Calculations on Y2ScSi2 [P4/mbm] with DFT-r2SCAN yield an elastic tensor component C11 of 173 GPa, an elastic tensor component C12 of 39.2 GPa, an elastic tensor component C13 of 51.3 GPa, an elastic tensor component C33 of 147 GPa, an elastic tensor component C44 of 81.7 GPa and an elastic tensor component C66 of 56.0 GPa.
With DFT-r2SCAN, we obtain for CeMnGe [P4/nmm] an elastic tensor component C11 of 134 GPa, an elastic tensor component C12 of 23.7 GPa, an elastic tensor component C13 of 39.6 GPa, an elastic tensor component C33 of 96.7 GPa, an elastic tensor component C44 of 42.9 GPa and an elastic tensor component C66 of 62.5 GPa.
With DFT-r2SCAN, we obtain for CuScS2 [P2/m] an elastic tensor component C46 of 8.2 GPa.
With DFT-r2SCAN, we obtain for V6RhIr [Pm-3] an elastic tensor component C11 of 465 GPa, an elastic tensor component C12 of 135 GPa and an elastic tensor component C44 of 104 GPa.
Calculations on Ba3Sr8Ca [P-31m] with DFT-r2SCAN yield an elastic tensor component C11 of 19.4 GPa, an elastic tensor component C12 of 10.2 GPa, an elastic tensor component C13 of 3.0 GPa, an elastic tensor component C33 of 28.7 GPa, an elastic tensor component C44 of 5.8 GPa and an elastic tensor component C15 of 0.4 GPa.
Calculations on TaGa2 [Cmcm] with DFT-r2SCAN yield an elastic tensor component C44 of 80.6 GPa, an elastic tensor component C55 of 154 GPa and an elastic tensor component C66 of 116 GPa.
With DFT-r2SCAN, we obtain for TaMo2B4 [Immm] an elastic tensor component C44 of 240 GPa, an elastic tensor component C55 of 230 GPa and an elastic tensor component C66 of 258 GPa.
With r2SCAN+rVV10, we obtain for Mn2Zr3Se8 [C2/m] an elastic tensor component C44 of 21.0 GPa, an elastic tensor component C55 of 25.0 GPa, an elastic tensor component C66 of 22.9 GPa, an elastic tensor component C15 of 6.9 GPa, an elastic tensor component C25 of -0.7 GPa and an elastic tensor component C35 of -1.0 GPa.
Calculations on GdOBr [P4/nmm] with r2SCAN+rVV10 yield an elastic tensor component C11 of 148 GPa, an elastic tensor component C12 of 40.2 GPa, an elastic tensor component C13 of 24.3 GPa, an elastic tensor component C33 of 24.9 GPa, an elastic tensor component C44 of 23.8 GPa and an elastic tensor component C66 of 56.0 GPa.
Calculations on Mn2FeGaN [C2/m] with DFT-r2SCAN yield an elastic tensor component C11 of 217 GPa, an elastic tensor component C12 of 73.2 GPa, an elastic tensor component C13 of 83.4 GPa, an elastic tensor component C22 of 208 GPa, an elastic tensor component C23 of 81.8 GPa and an elastic tensor component C33 of 260 GPa.
Calculations on Cd(H2PO4)2·2H2O [P2_1/c] with r2SCAN+rVV10 yield an elastic tensor component C46 of -6.6 GPa.
Calculations on Sr4Ca8Mg [C2/m] with DFT-r2SCAN yield an elastic tensor component C44 of 13.5 GPa, an elastic tensor component C55 of 9.3 GPa, an elastic tensor component C66 of 6.3 GPa, an elastic tensor component C15 of 5.2 GPa, an elastic tensor component C25 of 2.7 GPa and an elastic tensor component C35 of -8.9 GPa.
With r2SCAN+U and HSE06, we obtain for SrZnMnF6 [P312] an elastic tensor component C11 of 109 GPa, an elastic tensor component C12 of 64.0 GPa, an elastic tensor component C13 of 57.4 GPa, an elastic tensor component C33 of 77.0 GPa, an elastic tensor component C44 of 36.8 GPa and an elastic tensor component C15 of 10.8 GPa.
With DFT-r2SCAN, we obtain for In3Sn [P4/mmm] (remark: elastically unstable) an elastic tensor component C11 of 40.5 GPa, an elastic tensor component C12 of 51.9 GPa, an elastic tensor component C13 of 42.2 GPa, an elastic tensor component C33 of 48.5 GPa, an elastic tensor component C44 of 10.7 GPa and an elastic tensor component C66 of 3.2 GPa.
With DFT-r2SCAN, we obtain for BaCa3Au2 [C2/m] an elastic tensor component C11 of 35.1 GPa, an elastic tensor component C12 of 21.0 GPa, an elastic tensor component C13 of 10.9 GPa, an elastic tensor component C22 of 41.3 GPa, an elastic tensor component C23 of 21.7 GPa and an elastic tensor component C33 of 32.3 GPa.
Calculations on Ba3ThSe7 [Imm2] with r2SCAN+rVV10 yield an elastic tensor component C11 of 80.8 GPa, an elastic tensor component C12 of 18.6 GPa, an elastic tensor component C13 of 36.8 GPa, an elastic tensor component C22 of 84.3 GPa, an elastic tensor component C23 of 23.2 GPa and an elastic tensor component C33 of 72.9 GPa.